DFT results

r2SCAN meta-GGA predicts that CuInW2O8 in C2/c (at 600 K) has a wavenumber below which vibrational modes carry 50% of the heat current of 56 cm-1 and a wavenumber below which vibrational modes carry 90% of the heat current of 363 cm-1.

r2SCAN meta-GGA gives Zn3InGaO6 in R3m (at 600 K) a wavenumber below which vibrational modes carry 50% of the heat current of 66 cm-1 and a wavenumber below which vibrational modes carry 90% of the heat current of 170 cm-1.